{"compound": "KSn2MoF8", "space_group": "P-1, no. 2", "method": "r2SCAN+U", "size of the spin moment per molybdenum atom with spin-orbit interaction included [Bohr magnetons]": 1.75, "net spin moment with SOC [μB per formula unit]": 3.00}